[r²SCAN] V5MoAl2 (P-4m2): V_zz(Mo) = 19.0 ×10²¹ V/m², EFG asymmetry (Mo) = 0.00, absolute value of eQV_zz/h at the molybdenum nucleus = 10.1 MHz, highest-frequency Mo NQR line = 3.03 MHz, V_zz(Al) = 0.08 ×10²¹ V/m², EFG asymmetry (Al) = 0.47